When Ti2MnRu [P4/mmm] is calculated with DFT (r2SCAN), the volume per atom is 14.0 A^3/atom.